First-principles data

crystal & symmetry & functional & result \\
\hline
LaB$_3$O$_6$ & C2/c, no. 15 & r²SCAN & α$_h$ 5.60; mean longitudinal optical phonon energy 70 meV \\
LiHgPS$_4$ & I$\bar{4}$, no. 82 & r2SCAN+rVV10 & bulk modulus B$_0$ 35 GPa \\
Fe$_2$P$_3$S & Pm, no. 6 & r²SCAN & Fe 3d electron count per atom (filled states) 7.0; centre of gravity of the occupied Fe 3d states with respect to the Fermi energy -2.07 eV; P 3p electron count per atom (filled states) 3.4; centre of gravity of the occupied P 3p states with respect to the Fermi energy -4.12 eV; S 3p electron count per atom (filled states) 4.3; centre of gravity of the occupied S 3p states with respect to the Fermi energy -5.09 eV \\
Zr$_2$MnIr & P4/mmm, no. 123 & r²SCAN & mean Bader effective charge Q$_B$ of Zr 1.38 e; mean Bader effective charge Q$_B$ of Mn -0.65 e; mean Bader effective charge Q$_B$ of Ir -2.11 e \\